r2SCAN gives AlPt5Cr2 (Pbam) a Vzz at the Cr nucleus of 0.40 ×10²¹ V/m², an asymmetry parameter of the electric field gradient at Cr of 0.04, a magnitude of the Cr quadrupole coupling constant of 1.46 MHz, a highest nuclear quadrupole resonance frequency of chromium of 0.728 MHz, a Vzz at the Al nucleus of 1.38 ×10²¹ V/m² and an asymmetry parameter of the electric field gradient at Al of 0.10.